When Sn<sub>3</sub>AlCa<sub>2</sub>Ge<sub>4</sub> in Cm is calculated with r2SCAN, the average distance from Al to its 4 nearest neighbors is 2.677 Å and the average distance from Sn to its 4 nearest neighbors is 2.775 Å.